Simulation summary

P4/mmm TiAl(001) on Ia-3 In2O3(110) | r²SCAN+rVV10 with HSE06 band edges (remark: this method failed a lab check: a barrier's change between two metals on one substrate) | n-type SBH -0.526 eV | p-type SBH 3.13 eV
Rh on ZnSe(001) | r²SCAN with HSE06 band edges (remark: this method failed a lab check: a barrier's change between two contacts on one III–V crystal; this method failed a lab check: a barrier's change between two nitrides or other such compounds on Si or Ge) | n-type SBH 1.70 eV | p-type SBH 0.59 eV
Co(0001) in contact with LiYF4(101) | r²SCAN+rVV10 with HSE06 band edges | n-type SBH 4.39 eV
Pd(001) in contact with β-gallia-structured Al2O3(100) | r²SCAN+rVV10 with HSE06 band edges | n-type SBH 3.11 eV
I4/mmm MoSi2(101) on Fm-3m CrN(100) | r²SCAN+rVV10 with HSE06 band edges (remark: this method failed a lab check: a barrier's change between two metals on one substrate) | n-type SBH 0.75 eV | p-type SBH 0.87 eV
Pnma Co2Si(101) on P4_2/mnm SnO2(110) | r²SCAN+rVV10 with HSE06 band edges (remark: this method failed a lab check: a barrier's change between two metals on one substrate) | n-type SBH -0.13 eV | p-type SBH 2.98 eV
Pm-3m RuAl(100) on R-3m AgInO2(01-12) | r²SCAN+rVV10 with HSE06 band edges (remark: this method failed a lab check: a barrier's change between two metals on one substrate) | n-type SBH 0.04 eV | p-type SBH 1.58 eV
P6_3/mmc Zr(0001) on Pbam Bi2Al4O9(010), coincidence cell 4 | r²SCAN+rVV10 with HSE06 band edges (remark: this method failed a lab check: a barrier's change between two metals on one substrate) | n-type SBH 0.0314 eV | p-type SBH 3.83 eV
P4/mmm MnGa(101) on C2/c CaGa4O7(100) | r²SCAN+rVV10 with HSE06 band edges (remark: this method failed a lab check: a barrier's change between two metals on one substrate) | n-type SBH 1.44 eV | p-type SBH 3.05 eV
Au(111) in contact with YF3(111) | r²SCAN+rVV10 with HSE06 band edges | n-type SBH 4.85 eV
P-6m2 LiPd(10-10) on P-3m1 La2O3(01-11) | r²SCAN+rVV10 with HSE06 band edges (remark: this method failed a lab check: a barrier's change between two metals on one substrate) | n-type SBH 2.52 eV | p-type SBH 2.76 eV
6H-SiC(000-1)–Sr interface | r²SCAN with HSE06 band edges (remark: this method failed its lab check) | n-type SBH 2.63 eV | p-type SBH 0.28 eV
I4/m Nb5Se4(110) on I-42d AgInSe2(110) | r²SCAN+rVV10 with HSE06 band edges (remark: this method failed a lab check: a barrier's change between two metals on one substrate) | n-type SBH -0.0633 eV | p-type SBH 0.946 eV
Fddd TiSi2(010) on Cmc2_1 Zn2PN3(100) | r²SCAN+rVV10 with HSE06 band edges (remark: this method failed a lab check: a barrier's change between two metals on one substrate) | n-type SBH 1.72 eV | p-type SBH 2.49 eV
VZn3 on H-terminated diamond(110) | r²SCAN with HSE06 band edges (remark: this method failed its lab check) | n-type SBH 4.83 eV | p-type SBH 0.47 eV
In2AsP(001)–PdCu interface | r²SCAN with HSE06 band edges (remark: this method failed its lab check) | n-type SBH -0.08 eV | p-type SBH 0.84 eV
CoSi2 on Si(110), with segregated La | r²SCAN with HSE06 band edges (remark: this method failed its lab check) | n-type SBH 0.36 eV | p-type SBH 0.75 eV
Pt(111) in contact with InTaO4(010) | r²SCAN+rVV10 with HSE06 band edges | n-type SBH 2.26 eV
P6_3/mmc Ti(0001) on P-31m CaSb2O6(10-12), coincidence cell 3 | r²SCAN+rVV10 with HSE06 band edges (remark: this method failed a lab check: a barrier's change between two metals on one substrate) | n-type SBH 0.720 eV | p-type SBH 4.08 eV
AlGaN2(000-1)–ScRh3 interface | r²SCAN with HSE06 band edges (remark: this method failed its lab check) | n-type SBH 0.78 eV | p-type SBH 3.40 eV
Fm-3m Ag(111) on F-43m AlSb(111)B, fit 2 | r²SCAN+rVV10 with HSE06 band edges (remark: this method failed a lab check: a barrier's change between two metals on one substrate) | n-type SBH 0.699 eV | p-type SBH 0.855 eV
ZnO(0001)–YPb3 interface | r²SCAN with HSE06 band edges (remark: this method failed its lab check) | n-type SBH -0.93 eV | p-type SBH 3.43 eV